First-principles data

Cd4Bi2O (I4/mmm) | r²SCAN | volume 24.0 A^3/atom
WNi6Ag (P4/mmm) | r²SCAN | bulk modulus B0 216 GPa
CaAg6Ga6 (Immm) | r²SCAN | electric field gradient (EFG) Vzz at calcium nuclei 0.33 ×10²¹ V/m² | Ca quadrupolar asymmetry parameter ηQ 0.03 | unsigned quadrupole coupling constant (QCC) of Ca 0.322 MHz | highest Ca NQR frequency 0.069 MHz
KRuCl6 (R-3) | r2SCAN + SOC | MAE per unit volume 0.30 MJ/m³ | MAE 0.37 meV per magnetic atom